Simulation summary

HfZrSi (Fmmm, orthorhombic); r2SCAN meta-GGA; ρλ figure of merit along the worst transport axis 31.5 ×10⁻¹⁶ Ω m²
La3Pt4Au2 (C2/m); r2SCAN meta-GGA; ΔHf -1.02 eV per atom
palladium phosphide sulfide (P2₁3, cubic); DFT-LDA; N(E) within ~0.4 eV of EF 0.433 states/eV per atom
CsK₂PtO₂ (Pnnm, orthorhombic); r2SCAN+rVV10; ΔHf -1.13 eV per atom
Ca₂Zn₄AlGe₃ (P4̄m2, tetragonal); r2SCAN meta-GGA; average partial charge on calcium by Bader partitioning 1.41 e; average partial charge on zinc by Bader partitioning -0.19 e; average partial charge on aluminum by Bader partitioning 0.76 e; average partial charge on germanium by Bader partitioning -0.94 e
SrCaF4 (Cmmm); DFT-LDA; calculated direct band gap 6.393 eV
PtGeS (Pca21); r2SCAN meta-GGA; frequency of the strongest IR mode 224 cm^-1; integrated intensity of the strongest infrared absorption band 154 km/mol; sum of infrared (IR) band intensities 753 km/mol; highest infrared-active longitudinal optical mode frequency 364 cm^-1
Rb₂KWF₆ (Fm3̄m, cubic); r2SCAN+U; Curie–Weiss θ -1.1 K
YSnSbO₆ (P3̄1m, trigonal); r2SCAN meta-GGA; effective mass of electrons 0.49 m_0
ScZr4Te8 (R-3m); r2SCAN+rVV10; ΔHf -1.12 eV per atom
tantalum hafnium lutetium yttrium oxide glass (Ta₀.₃₂Hf₀.₂₈Lu₀.₂₈Y₀.₁₂O₁.₉₆); r2SCAN+rVV10 (remark: a learned potential made the glass); density 8.482 g cm⁻³; elastic modulus 120 GPa; mean cationic coordination number ⟨CN⟩ 6.18; avg. bond length 2.129 Å; formation energy -3.53 eV per atom
SnS₂O₈ (C2/m, monoclinic), at 1 gigapascals; G0W0+BSE; exciton binding energy (lowest direct state) 1.204 eV; n_BSE(589 nm) 1.705
LaGeS3 (P21/c), at 600 K; r2SCAN meta-GGA; phonon thermal conductivity 0.79 W/m·K; lattice thermal conductivity κ_pure of isotopically pure material 0.79 W/m·K; lattice thermal conductivity including grain-boundary scattering (100 nm grains) 0.68 W/m·K; lattice contribution to the thermal diffusivity 0.47 mm²/s; isochoric heat capacity per unit volume 1.68 MJ/(m³ K); specific-heat-weighted anharmonic phonon linewidth in percent of frequency 5.8
AlSiP (P3m1), -3% uniaxial strain along [0001]; PBEsol on HSE06 bands + SOC; one-third of the trace of the electron mobility tensor at 300 K 489.9 cm²/Vs; μe along the stress axis at 300 K 305.0 cm²/Vs; mean electron mobility transverse to the applied stress at 300 K 582.4 cm²/Vs
Na₃Ba₂YbBiSb₂ (Amm2, orthorhombic); HSE06 hybrid DFT; calculated min. direct gap 1.24 eV; calculated energy gap including spin-orbit interaction 0.92 eV; calculated minimum direct band gap with spin-orbit coupling 0.92 eV
Fm3̄m Ag(111)/Pnma BaCO₃(100); r2SCAN+rVV10 with HSE06 band edges (remark: this method failed a lab check: a barrier's change between two metals on one substrate); n-SBH 3.00 eV; p-SBH 3.26 eV